- ML BiOBr supported on Au(111): r2SCAN+rVV10 with HSE06 band edges (remark: this method failed a lab check: a barrier's change between two contacts, against spectra) Schottky barrier to the valence band 3.16 eV
- La₂Hf₂O₇(110) (Fd-3m)/CuAlS₂(110) (I-42d) stack: r2SCAN+rVV10 interface separation energy 0.954 J/m², shortest interatomic distance across the interface 1.74 Å, interface dipole -1.33 eV
- Li2GaScO4 (P2/m): r²SCAN lowest optical phonon frequency at Γ (imaginary shown as negative) 124.5 1/cm, one-third of the trace of the high-frequency dielectric tensor 3.717, directionally averaged long-wavelength refractive index 1.928
- RbLiMnBr₄ (#11): HSE06 calculated smallest valence-to-conduction band separation at the same k-point 4.72 eV
- PrAlO3 (R-3c): HSE06 (remark: 4f levels left out) calculated smallest valence-to-conduction band separation at the same k-point 5.50 eV
- C₁₁H₁₅NO₅ (#2): r2SCAN+rVV10 effective mass of electrons 13.00 mₑ
- CaHf(AsO4)2 (C2/m): r²SCAN average QTAIM charge of Ca 1.68 e, average QTAIM charge of Hf 2.81 e, average QTAIM charge of As 2.87 e, average QTAIM charge of O -1.28 e
- BiSb₃O₈ (#5): PBEsol vt (polycrystal) 2.855 km/s, ΘD (elastic) 401.4 K
- Ba₃In₂MoO₉ (#164): r²SCAN energy separation between the two highest valence bands 0.00 eV
- ScTe (P63/mmc): r²SCAN luminous transmittance of a 10 nm thick film 70 %, hyperbolic window width 0.00 eV, absorptive part ε2 of the interband dielectric function averaged from 800 to 2500 nm 32
- Pm-3m BaZrO3(110) on I-42m Cu2CdSiTe4(001), fit 2: r2SCAN+rVV10 interface separation energy 0.650 J/m², shortest interatomic distance across the interface 1.94 Å, interface dipole -0.749 eV
- Nb₉VO₂₅ (#82), (1 2 1)-oriented surface: r²SCAN surface energy per unit area 1.02 J/m²
- Li2MgBr4 (Cmmm): r²SCAN average on-site force constant of Li 18 N/m, average on-site force constant of Mg 76 N/m, average on-site force constant of Br 54 N/m
- Ba₂MgAl₂ (#12): r²SCAN σ_abs/V for a small spherical nanoparticle in water at λ = 400–700 nm 20 μm²/μm³, σ_abs/V for a small spherical nanoparticle in water at λ = 700–1350 nm 7.1 μm²/μm³
- ZrNbF₆ (#225): r²SCAN mean atomic volume 18.0 Å³/atom
- ML PtTe₂ supported on TiTe₂: r2SCAN+rVV10 with HSE06 band edges (remark: this method failed a lab check: a barrier's change between two contacts, against spectra) Schottky barrier to the conduction band 0.829 eV, Schottky barrier to the valence band -0.178 eV
- Sc2Pd2Al3 (C2/m): r²SCAN σ_abs/V for a small spherical nanoparticle in water at λ = 400–700 nm 22 μm²/μm³, σ_abs/V for a small spherical nanoparticle in water at λ = 700–1350 nm 5.3 μm²/μm³
- Sc₆SbSe₄ (#63), (1 3 0)-oriented surface: r²SCAN surface energy per unit area 0.61 J/m²
- CdAg₅ (#216): HSE06 calculated Eg 0.00 eV
- NbPd₂Pt (#59): r²SCAN (remark: metallic, and in good metals electrons carry most of the heat) ratio of bulk to shear moduli (K/G) 2.98, longitudinal sound velocity 4.95 km/s, transverse speed of sound 2.38 km/s, Debye-averaged speed of sound 2.68 km/s, Debye temp. 320 K, lower limit of lattice thermal conductivity 0.87 W/mK
- Gd2Y2HO4TeF (I-4m2): HSE06 largest local moment 6.86 Bohr magnetons, volume magnetization μ0M 0.00 T, min(E_non-FM) − EFM -2 meV per magnetic atom
- Co₂PdFe₄ (#107), ε_biax = -0.8% in the (110) plane: EAM (force field) mean atomic volume 11.8 Å³/atom
- LaY₂Sb₂ (#127): r2SCAN+rVV10 formation energy from the elements -1.13 eV/atom
- Cu₅AgSn₂Sb₂ (#6): r²SCAN speed of sound (longitudinal, polycrystalline) 3.647 km/s, vt (polycrystal) 1.381 km/s, ΘD (elastic) 178.8 K
- amorphous Ti58Nb19Al14La9 oxide: r²SCAN (remark: a learned potential made the glass) static k value 25.313
- Sr₃SF₃ (#148): r²SCAN average QTAIM charge of Sr 1.55 e, average QTAIM charge of S -1.53 e, average QTAIM charge of F -0.89 e
- MnSO4 (Cmcm): RPBE Mn spin moment 4.16 Bohr magnetons; vs experimental value: ordered moment = 4.8 μB (orthorhombic, for Mn, 4.2 K)
- MgCrV(PO₄)₂F₂ (#2): r2SCAN+U avg. spin mag. moment per Cr (own + induced) 3 Bohr magnetons, avg. spin mag. moment per V (own + induced) 2 Bohr magnetons
- LaSnSbO6 (P312): PBEsol mean atomic volume 14.2 Å³/atom
- CdZnSeTe (#160): PET-MAD-S 1.6 (machine-learned potential) (remark: without LO-TO splitting) maximum zone-center phonon frequency (no LO-TO splitting) 180 1/cm
- C20H14N2O8 (P-1), S on O's site, site 2i at 0.01 0.84 0.11, in equilibrium with the phases into which the crystal would decompose: r2SCAN+rVV10 with HSE06 band edges E_form (EF at midgap) 0.39 eV
- BaNdGaO₄ (#19), V(O) center, site at 0.24 0.45 0.3, multiplicity 4, Wyckoff letter a: r2SCAN with HSE06 band edges (remark: further charges may be stable; 4f levels left out) (+2/0) charge transition level above the VBM 3.19 eV, (+2/0) charge transition level below the CBM 2.28 eV